DFT results

Formula	Symmetry	Theory	Result
RuPtAl2	Pmmm, #47	mBEEF	volume of the conventional unit cell 53.54 Å³; number of formula units Z 1
CsTlPaBr6	P-31c, #163	r²SCAN+rVV10	unit cell volume (Z = 2) 729.0 Å³
YbB6	Pm-3m	HSE06+D3	unit cell volume (Z = 1) 68.53 Å³; volume per atom 9.790 Å³
RuRh	Pmma, #51	r²SCAN	unit cell volume (Z = 2) 54.40 Å³
BiFeTaO6	P42nm, #102	r²SCAN+U	unit cell volume 223.2 Å³; number of formula units Z 2
Cu3Zn4S6	P3m1, #156	r²SCAN	unit cell volume 234.8 Å³; number of atoms in the cell 13; volume per atom 18.06 Å³
L12 TaRh3	-	PBEsol	unit cell volume 56.90 Å³; number of atoms in the cell 4
Li2PuGeSe4	P2/m, #10	r²SCAN	cell volume 181.1 Å³; number of atoms in the cell 8
FeCo4Al	C2/m, #12	r²SCAN+rVV10	unit-cell volume (Z = 2) 135.8 Å³
MnAuAsO	P4/nmm, #129	r²SCAN	cell volume V 148.8 Å³; number of atoms in the cell 8
In2AlGaP2As2	P2, #3	PET-OMAD-S (machine-learned potential)	unit-cell volume 192.1 Å³; number of formula units Z 1
SrCrU2N5	Immm, #71	r²SCAN	cell volume V (18 atoms) 241.7 Å³; volume per atom 13.43 Å³
stannite copper zinc germanium selenide	-	PET-OMAD-S (machine-learned potential)	volume of the conventional unit cell (Z = 2) 342.1 Å³
LaPd4In2	I4/mmm, #139	PET-OMat-S (machine-learned potential)	cell volume V 276.4 Å³; number of formula units Z 2
Rb2TeF6	Fm-3m, #225	PBE	unit-cell volume 779.9 Å³; number of formula units Z 4
CaIn2S4	P-3m1	r²SCAN+rVV10	unit-cell volume (Z = 1) 178.6 Å³
Mg3In2Sn4	C2/m, #12	r²SCAN	unit cell volume (18 atoms) 443.5 Å³
ScAlO3	R32	PET-OMAD-S (machine-learned potential)	conventional cell volume (hexagonal axes) 301.3 Å³; number of atoms in the cell 30; volume per atom 10.04 Å³
Ge7Si	Pmm2, #25	LDA	unit cell volume 172.1 Å³; number of atoms in the cell 8
Sb4S3Te3	C2/m, #12	PET-OMAD-S (machine-learned potential)	volume of the conventional unit cell 557.5 Å³; number of formula units Z 2
LaInF6	Fm-3m	vdW-DF3-opt1	cell volume V 680.5 Å³; number of formula units Z 4; volume per atom 21.26 Å³
In2GaAlAs4	I-4, #82	r²SCAN	volume of the conventional unit cell 407.2 Å³; number of atoms in the cell 16
Pt3Zn2S2	R-3m, #166	r²SCAN	cell volume (hexagonal axes, Z = 3) 354.7 Å³
MgGaF5	C2/c	r²SCAN	unit cell volume 330.4 Å³; number of formula units Z 4
In3As2Sb	P3m1, #156	r²SCAN	unit cell volume (6 atoms) 184.1 Å³
CoAu4	P-1, #2	PBEsol	volume of the conventional unit cell 79.34 Å³; number of atoms in the cell 5
NdZn2Ge2	I4/mmm, #139	r²SCAN	cell volume V 192.4 Å³; number of formula units Z 2
Y3Pt4Ge6	P21/m, #11	r²SCAN	unit-cell volume 494.5 Å³; number of atoms in the cell 26; volume per atom 19.02 Å³
KTh2V3O12	Fddd, #70	r²SCAN	volume of the unit cell (Z = 8) 2157 Å³
ScLa2Al2	Cmmm, #65	PBEsol	volume of the conventional unit cell 260.5 Å³; number of atoms in the cell 10
indium phosphide	-	SevenNet-0 (machine-learned potential)	unit cell volume 211.4 Å³; number of formula units Z 4
CrTi2NbN4	R3m	r²SCAN	unit cell volume (hexagonal axes) 232.9 Å³; number of formula units Z 3